Calculated properties

At the DFT-r2SCAN level, a neutral calcium vacancy (V_Ca) in CaNi2P2 (space group I4/mmm) (Ca-rich) shows a formation energy before geometry optimization of 3.40 eV and a ΔM_net of 0.0 μ_B. According to DFT-r2SCAN, a neutral Sn vacancy in Y3SnC (space group Pm-3m) (Sn-rich) has a formation energy before geometry optimization of 4.82 eV. According to DFT-r2SCAN, a neutral lanthanum vacancy (V_La) in lanthanum yttrium oxide (space group Imma) (La-rich) (remark: Another defect let the crystal relax to a form that is 18 meV per atom lower, so the crystal is unstable at 0 K) has a formation energy before geometry optimization of 14.44 eV and a ΔM_net of 1 μ_B. According to DFT-r2SCAN, a neutral In vacancy in Pd5InSe (space group P4/mmm) (In-rich) has a formation energy before geometry optimization of 2.95 eV. According to DFT-r2SCAN, a neutral tantalum vacancy (V_Ta) in Ca4Ta2O9 (space group P-3c1) (Ta-rich) has a formation energy before geometry optimization of 19.72 eV and a ΔM_net of 1 μ_B. According to DFT-r2SCAN, a neutral nitrogen vacancy (V_N) in AlTi7N8 (space group Fm-3m) (site 8c at 0.25 0.25 0.25, N-rich) has a formation energy before geometry optimization of 3.24 eV and a ΔM_net of 0.0 μ_B. At the DFT-r2SCAN level, a neutral manganese vacancy (V_Mn) in MnFe3B4 (space group Pm) (Mn-rich) shows a formation energy before geometry optimization of 2.44 eV and a ΔM_net of -3 μ_B. At the DFT-r2SCAN level, a neutral oxygen vacancy (V_O) in Sr2Nb5O9 (space group P4/mmm) (site 2h at 0.5 0.5 0.16, O-rich) shows a formation energy before geometry optimization of 6.35 eV and a ΔM_net of 0.0 μ_B. At the DFT-r2SCAN level, a neutral barium vacancy (V_Ba) in Ba5Sn3 (space group I4/mcm) (site 4c at 0 0 0, Ba-rich) shows a formation energy before geometry optimization of 2.36 eV. According to DFT-r2SCAN, a neutral rhodium vacancy (V_Rh) in ScRhIrSi2 (space group I-4m2) (Rh-rich) has a formation energy before geometry optimization of 2.94 eV and a ΔM_net of 0.0 μ_B. According to DFT-r2SCAN, a neutral niobium vacancy (V_Nb) in CaNb2O4 (space group Pbcm) (site 4d at 0.16 0.75 0.25, Nb-rich) has a formation energy before geometry optimization of 5.63 eV and a ΔM_net of 1 μ_B. At the DFT-r2SCAN level, a neutral Zn vacancy in Ta2Ru3Zn (space group P4/mmm) (Zn-rich) shows a formation energy before geometry optimization of 2.06 eV and a ΔM_net of 0.0 μ_B.